DFT results

Compound & Space group & Functional & Result \\
\hline
thallium(I) oxide (Tl$_{2}$O) & R$\bar{3}$m, #166 & BEEF-vdW & conventional cell volume (hexagonal axes, 18 atoms) 475.6 Å³; volume per atom 26.42 Å³ \\
Ce1 Cu2 Si2 & I4/mmm & GGA-PBEsol & cell volume V 158.8 Å³; number of atoms in the cell 10 \\
TiRuO$_{4}$ & P$\bar{4}$2$_{1}$m, #113 & GGA-PBE & unit cell volume (Z = 2) 127.9 Å³ \\
SiSbBr & P3m1, #156 & DFT-LDA & unit cell volume (Z = 1) 76.12 Å³ \\
TaTi$_{2}$SiC$_{4}$ & P3m1, #156 & GGA-PBEsol & unit cell volume (8 atoms) 99.66 Å³ \\
In2S & Pn-3m & MACE-MPA-0 (machine-learned potential) & conventional cell volume 250.5 Å³; number of formula units Z 2 \\
Au & R-3m & AM05 & conventional cell volume (hexagonal axes, 9 atoms) 152.6 Å³; volume per atom 16.95 Å³ \\
CsPaBr4 & C2/m & r²SCAN+rVV10 & unit cell volume (Z = 4) 901.2 Å³ \\
TiW & Amm2, #38 & r2SCAN meta-GGA & unit cell volume (Z = 8) 257.1 Å³ \\
CdCl2-type nickel chloride & - & vdW-DF-C09 & cell volume (hexagonal axes, 9 atoms) 164.8 Å³ \\
LiOsGe$_{2}$O$_{6}$ & Fm$\bar{3}$m, #225 & r2SCAN meta-GGA & cell volume 444.6 Å³; number of atoms in the cell 40; volume per atom 11.11 Å³ \\
rock-salt titanium carbide & Fm$\bar{3}$m, #225 & PET-OMat-S (machine-learned potential) & cell volume V 81.60 Å³; number of formula units Z 4 \\
SrAg$_{2}$SiS$_{3}$Se & P1, #1 & HSE06 hybrid DFT & unit cell volume 183.7 Å³; number of atoms in the cell 8; volume per atom 22.96 Å³ \\
Cs$_{2}$HfS$_{3}$ & P2$_{1}$/m, #11 & GGA-PBEsol & cell volume (Z = 2) 341.8 Å³; volume per atom 28.48 Å³ \\
Mn1 O4 W1 & Cmmm & GGA-PBEsol & conventional cell volume (12 atoms) 128.3 Å³ \\
Ba$_{3}$GeTe$_{4}$ & P4/mmm, #123 & GGA-PBEsol & unit cell volume (Z = 1) 307.9 Å³ \\